Pt3Se (Cmcm, #63); PET-OMAD-S (machine-learned potential); conventional cell volume (16 atoms): 258.6 Å³
BiKGe2O6 (I-42m, #121); MACE-MPA-0 (machine-learned potential); unit-cell volume: 229.2 Å³; number of formula units Z: 2; volume per atom: 11.46 Å³